DFT results

Mg₂Fe₃Ga (space group R3̄m, no. 166) / hybrid DFT (HSE06) (remark: another spin order may be lower) / total spin moment per formula unit: 8.75 μB
CsBa₂La₄Al₃Ti₂Ta₂O₂₂ (space group Cmcm, no. 63) / DFT (r2SCAN) / total spin moment per formula unit: 0.00 μB
NaCrMoS₄ (space group P2/m, no. 10) / DFT (PBE) (remark: doubtful; another spin order may be lower) / total spin moment per formula unit: 1.53 μB
CuS2 (space group P-421m) / DFT (PBE) / total spin moment per formula unit: 0.00 μB
In₅As₃S₃ (space group Pmm2, no. 25) / DFT (r2SCAN) / total spin moment per formula unit: 0.00 μB
ThTc₂ (space group P6₃/mmc, no. 194) / DFT (PBE) / total spin moment per formula unit: 0.00 μB
La₆PuO₁₂ (space group R3̄, no. 148) / r2SCAN+U / total spin moment per formula unit: 2.00 μB
Rb2LiAlF6 (space group Fm-3m) / r2SCAN0 / total spin moment per formula unit: 0.00 μB
GdMgPd (space group P6̄2m, no. 189) / DFT (PBE) / total spin moment per formula unit: 0.00 μB
Hf₄TiV (space group Amm2, no. 38) / DFT-LDA (remark: another spin order may be lower) / total spin moment per formula unit: 1.60 μB
Li₂MoF₅ (space group C2/m, no. 12) / r2SCAN+U / total spin moment per formula unit: 0.00 μB
CuBe₂BS₄ (space group Pmc2₁, no. 26) / DFT (r2SCAN) / total spin moment per formula unit: 0.00 μB
Ni₇Ir (space group P4/mmm, no. 123) / DFT (r2SCAN) (remark: another spin order may be lower) / total spin moment per formula unit: 5.78 μB
Ti₆CoCuRh₄ (space group I4/mmm, no. 139) / LDA (VWN) (remark: doubtful; another spin order may be lower) / total spin moment per formula unit: 0.57 μB
Sc2TiO5 (space group Pnma) / DFT (r2SCAN) / total spin moment per formula unit: 0.00 μB
SrInGeH (space group P3m1, no. 156) / r2SCAN+rVV10 / total spin moment per formula unit: 0.00 μB
RaPa₄O₁₀ (space group I4/mmm, no. 139) / DFT (r2SCAN) / total spin moment per formula unit: 0.00 μB
La₂NiO₄ (space group Fmmm, no. 69) / vdW-DF-cx / total spin moment per formula unit: 0.00 μB
LiRuCuSi (space group P4/nmm, no. 129) / DFT (PBEsol) / total spin moment per formula unit: 0.00 μB
B2 NiGa (space group Pm-3m) / DFT (r2SCAN) / total spin moment per formula unit: 0.00 μB
Cd₄ZnTe₅ (space group R3m, no. 160) / r2SCAN+rVV10 / total spin moment per formula unit: 0.00 μB
RbSiF₅ (space group R3m, no. 160) / r2SCAN+rVV10 / total spin moment per formula unit: 0.00 μB
Ca₂CoPd₂As₄ (space group I4/mmm, no. 139) / DFT (PBE) / total spin moment per formula unit: 0.00 μB
Mn₂ZnC (space group R3m, no. 160) / DFT (r2SCAN) / total spin moment per formula unit: 0.00 μB
V₄Si₄O₁₃ (space group P1̄, no. 2) / r2SCAN+U+rVV10 / total spin moment per formula unit: 0.00 μB
FeB-type TiSi (space group Pnma) / DFT (r2SCAN) / total spin moment per formula unit: 0.00 μB
MgMoCl₆ (space group R3̄, no. 148) / PBEsol+SOC (remark: another spin order may be lower) / total spin moment per formula unit: 1.99 μB
K₄V₅O₁₂ (space group P3̄m1, no. 164) / PBE+U (remark: another spin order may be lower) / total spin moment per formula unit: 5.00 μB
Cd2Gd2NiPtGe4 (space group C222) / PBEsol+SOC (remark: another spin order may be lower) / total spin moment per formula unit: 13.80 μB
Cu₂B₃N₃I₂ (space group P321, no. 150) / r2SCAN+rVV10 / total spin moment per formula unit: 0.00 μB
BiInTe (space group P3̄m1, no. 164) / r2SCANh / total spin moment per formula unit: 0.00 μB
Li₅Pt₂ (space group Cmmm, no. 65) / DFT (PBE) / total spin moment per formula unit: 0.00 μB